Calculations on NaSi (sodium silicide) [I4_1/acd] with DFT-PBE yield a unit-cell volume of 1028 Å³ and a number of formula units Z of 16.